Calculated properties

r2SCAN with HSE06 band edges run on monoclinic zinc oxysulfate (space group P2_1/m, no. 11), substitutional nitrogen impurity at the oxygen site, on the 2e position, fractional coordinates 0.13, 0.25, 0.01 finished: zero phonon line (electron capture at charge 0) = 3.67 eV, relaxation energy (electron capture at charge 0) = 1.09 eV, mean phonon energy (electron capture at charge 0) = 65 meV, lower bound on the Huang Rhys factor (electron capture at charge 0) = 16.8, emission peak if radiative (electron capture at charge 0) = 2.58 eV
DFT (r2SCAN) run on tetragonal Pd2CuIn3 (space group P4/mmm, no. 123) finished: formation energy = -0.35 eV/atom
DFT (r2SCAN) run on rhombohedral Sc2InO (space group R-3m, no. 166) finished: elastic Debye temperature = 466.6 K
DFT (r2SCAN) run on orthorhombic Sc6MgNi5 (space group Cmmm, no. 65) finished: resistivity times mean free path along worst axis = 12.0 ×10⁻¹⁶ Ω m²
r2SCAN+U run on perovskite KNiF3 (space group Pm-3m) finished: Neel temperature = 192 K, mean field temperature = 270 K, Curie Weiss temperature = -290 K, magnon bandwidth = 69 meV, fastest magnon speed = 24 km/s; vs experimental value: Néel temperature = 246 K (perovskite, single crystal), Curie-Weiss temperature = -851 K (fit above 650 K)
DFT (r2SCAN) run on tetragonal La2Ni3AgGe4 (space group P-4m2, no. 115) finished: mean Bader charge (La) = 1.54 e, mean Bader charge (Ni) = -0.40 e, mean Bader charge (Ag) = -0.38 e, mean Bader charge (Ge) = -0.38 e
DFT (r2SCAN) run on tetragonal Y2Pd4GaAl3 (space group P-4m2, no. 115) finished: shear modulus = 22.8 GPa, Young's modulus = 64.1 GPa, Poisson ratio = 0.41, density = 6.82 g/cm³, hydrostatic bulk modulus = 115 GPa, universal anisotropy index = 2.2
DFT (r2SCAN) run on cubic Li14Ba8Sr9H48 (space group Fm-3m, no. 225) finished: density = 3.42 g/cm³, cohesive energy = 2.68 eV/atom